First-principles data

Bi<sub>2</sub>Se [P-3m1] by r2SCAN+rVV10 => unit-cell volume 1152 Å³, number of formula units Z 12
Hf2V3Mn [R-3m] by HISS => unit cell volume (hexagonal axes, 18 atoms) 276.1 Å³